DFT results

r²SCAN run on LaCrAsO in P4/nmm finished: isochoric heat capacity (50 K) = 25.6 J/(mol K), isochoric heat capacity (100 K) = 54.8 J/(mol K), isochoric heat capacity (200 K) = 81.2 J/(mol K), isochoric heat capacity (298 K) = 90.0 J/(mol K), isochoric heat capacity (600 K) = 97.2 J/(mol K), isochoric heat capacity (1000 K) = 98.8 J/(mol K)
r²SCAN run on CaMg2Ag2 in I4/mmm finished: energy above hull = 45 meV/atom, cohesive energy = 2.45 eV/atom, states at Fermi level = 0.46 per eV per atom, unenhanced Sommerfeld coefficient = 5.45 mJ/(mol K²), density = 4.35 g/cm³
r²SCAN run on Sr2Ag3Sn in Cm finished: energy above hull = 31 meV/atom, cohesive energy = 2.98 eV/atom, states at Fermi level = 0.45 per eV per atom, unenhanced Sommerfeld coefficient = 6.30 mJ/(mol K²), density = 6.43 g/cm³, formation energy with spin-orbit coupling = -0.402 eV/atom
r²SCAN run on SrAu10Zn2 in Fmmm finished: energy above hull = 19 meV/atom, cohesive energy = 3.29 eV/atom, states at Fermi level = 0.27 per eV per atom, unenhanced Sommerfeld coefficient = 8.3 mJ/(mol K²), density = 14.91 g/cm³, formation energy with spin-orbit coupling = -0.288 eV/atom
r²SCAN run on Fe6SiB2 in Immm finished: energy above hull = 73 meV/atom, cohesive energy = 5.19 eV/atom, states at Fermi level = 0.62 per eV per atom, unenhanced Sommerfeld coefficient = 13.05 mJ/(mol K²), density = 7.11 g/cm³
PBEsol+DMFT run on Cr2Mn in Cmcm, -0.8% biaxial strain in the (010) plane finished: electronic heat capacity coefficient γ = 13.149 mJ/(mol K²)
r²SCAN run on ordered ZnSe0.2S0.8 in I-4m2 finished: vibrational entropy (50 K) = 7.0 J/(mol K), vibrational entropy (100 K) = 20.4 J/(mol K), vibrational entropy (200 K) = 44.4 J/(mol K), vibrational entropy (298 K) = 61.6 J/(mol K), vibrational entropy (600 K) = 94.8 J/(mol K), vibrational entropy (1000 K) = 120.0 J/(mol K)
PBEsol+DMFT run on Cr8Al in I4/mmm finished: electronic heat capacity coefficient γ = 17.415 mJ/(mol K²)
r²SCAN run on CsKBiO3 in C2/c finished: energy above hull = 69 meV/atom, cohesive energy = 3.42 eV/atom, states at Fermi level = 0.18 per eV per atom, unenhanced Sommerfeld coefficient = 2.58 mJ/(mol K²), density = 5.42 g/cm³, formation energy with spin-orbit coupling = -1.294 eV/atom
r²SCAN run on Ba2ZnGa4Al3 in P-4m2 finished: energy above hull = 18 meV/atom, cohesive energy = 3.18 eV/atom, states at Fermi level = 0.33 per eV per atom, unenhanced Sommerfeld coefficient = 7.8 mJ/(mol K²), density = 5.16 g/cm³
r²SCAN run on YSc3O6 in Ia-3 finished: volume at 300 K = 12.75 Å³/atom, density at 300 K = 4.16 g/cm³, static bulk modulus = 175 GPa, bulk modulus at 0 K = 171 GPa, bulk modulus at 300 K = 169 GPa, heat capacity at constant pressure at 300 K = 196 J/(mol K)
PBEsol+DMFT run on CaNiAsN in P4/nmm, (100) slab, 5.5 Å film finished: electronic heat capacity coefficient γ = 4.172 mJ/(mol K²)
PBEsol+DMFT run on La4CuO7 in C2/m, -0.8% uniaxial strain along [100] finished: electronic heat capacity coefficient γ = 2.50 mJ/(mol K²)
r²SCAN run on Ti6In2CO in Fm-3m finished: energy above hull = 56 meV/atom, cohesive energy = 5.27 eV/atom, states at Fermi level = 0.52 per eV per atom, unenhanced Sommerfeld coefficient = 12.2 mJ/(mol K²), density = 6.02 g/cm³
r2SCAN+rVV10 run on Sn3F8 in P21/c finished: isochoric heat capacity (50 K) = 67 J/(mol K), isochoric heat capacity (100 K) = 139 J/(mol K), isochoric heat capacity (200 K) = 209 J/(mol K), isochoric heat capacity (298 K) = 239 J/(mol K), isochoric heat capacity (600 K) = 264 J/(mol K), isochoric heat capacity (1000 K) = 271 J/(mol K)
r²SCAN run on TiZnAl in Imma finished: energy above hull = 18 meV/atom, cohesive energy = 3.62 eV/atom, states at Fermi level = 0.45 per eV per atom, unenhanced Sommerfeld coefficient = 3.21 mJ/(mol K²), density = 5.10 g/cm³
r²SCAN run on Ti7Rh in Immm finished: energy above hull = 48 meV/atom, cohesive energy = 4.98 eV/atom, states at Fermi level = 1.07 per eV per atom, unenhanced Sommerfeld coefficient = 20.08 mJ/(mol K²), density = 5.50 g/cm³
r²SCAN run on TlAgZnF6 in P-31c finished: vibrational entropy (50 K) = 44.1 J/(mol K), vibrational entropy (100 K) = 106.2 J/(mol K), vibrational entropy (200 K) = 209.7 J/(mol K), vibrational entropy (298 K) = 286.2 J/(mol K), vibrational entropy (600 K) = 433.8 J/(mol K), vibrational entropy (1000 K) = 546.3 J/(mol K)
r2SCAN, quasi-harmonic to first order, at constant pressure, with the electrons' part, if any run on delafossite CuGaO2 in R-3m finished: heat capacity at constant pressure at 300 K by r2SCAN = 77.6 J/(mol K)
PBEsol+DMFT run on Hf3TiC2Ge2 in P3m1 (remark: doubtful: differences from other cells or methods may come from unequal k-meshes, smearings or other settings) finished: electronic heat capacity coefficient γ = 8.384 mJ/(mol K²)
r²SCAN run on La2MnIr4Ge3 in P-4m2 finished: energy above hull = 0.0 meV/atom, cohesive energy = 5.95 eV/atom, states at Fermi level = 0.56 per eV per atom, unenhanced Sommerfeld coefficient = 13.2 mJ/(mol K²), density = 11.73 g/cm³, formation energy with spin-orbit coupling = -0.820 eV/atom
r²SCAN run on BaCu2SnS4 in P3121 finished: vibrational entropy (50 K) = 37.6 J/(mol K), vibrational entropy (100 K) = 103.2 J/(mol K), vibrational entropy (200 K) = 207.2 J/(mol K), vibrational entropy (298 K) = 278.4 J/(mol K), vibrational entropy (600 K) = 412.0 J/(mol K), vibrational entropy (1000 K) = 512.8 J/(mol K)
PBEsol+DMFT run on Rh2B3 in P63/mmc finished: electronic heat capacity coefficient γ = 4.985 mJ/(mol K²)
PBEsol+DMFT run on CaRhCoP2 in I-4m2, at 4 GPa finished: electronic heat capacity coefficient γ = 10.130 mJ/(mol K²)
r²SCAN run on B11 TiAg in P4/nmm finished: energy above hull = 0.0 meV/atom, cohesive energy = 3.83 eV/atom, states at Fermi level = 0.33 per eV per atom, unenhanced Sommerfeld coefficient = 1.56 mJ/(mol K²), density = 7.55 g/cm³
PBEsol+DMFT run on RuCo2GeSi2 in P4mm finished: electronic heat capacity coefficient γ = 15.282 mJ/(mol K²)
PBEsol+DMFT run on hcp Co in P63/mmc, +1% uniaxial strain along [1-100] finished: electronic heat capacity coefficient γ = 13.17 mJ/(mol K²); vs experiment: unstrained Co (P63/mmc): Sommerfeld coefficient = 4.73 mJ/(mol K²) (low-temperature specific heat)
r²SCAN run on CaMg2Se3 in Immm finished: isochoric heat capacity (50 K) = 45.0 J/(mol K), isochoric heat capacity (100 K) = 99.0 J/(mol K), isochoric heat capacity (200 K) = 133.2 J/(mol K), isochoric heat capacity (298 K) = 141.6 J/(mol K), isochoric heat capacity (600 K) = 147.6 J/(mol K), isochoric heat capacity (1000 K) = 148.8 J/(mol K)
PBEsol+DMFT run on CoPtNi2 in P4mm finished: electronic heat capacity coefficient γ = 76.96 mJ/(mol K²)
r²SCAN run on Sr6Au5Sn in Immm finished: energy above hull = 67 meV/atom, cohesive energy = 3.35 eV/atom, states at Fermi level = 0.57 per eV per atom, unenhanced Sommerfeld coefficient = 16.2 mJ/(mol K²), density = 7.87 g/cm³, formation energy with spin-orbit coupling = -0.741 eV/atom
r²SCAN run on Nb6Co7 μ phase finished: vibrational entropy (50 K) = 25 J/(mol K), vibrational entropy (100 K) = 113 J/(mol K), vibrational entropy (200 K) = 278 J/(mol K), vibrational entropy (298 K) = 395 J/(mol K), vibrational entropy (600 K) = 614 J/(mol K), vibrational entropy (1000 K) = 777 J/(mol K)
r²SCAN run on Co5Ge3 in Cmmm finished: energy above hull = 97 meV/atom, cohesive energy = 4.39 eV/atom, states at Fermi level = 0.55 per eV per atom, unenhanced Sommerfeld coefficient = 10.32 mJ/(mol K²), density = 9.22 g/cm³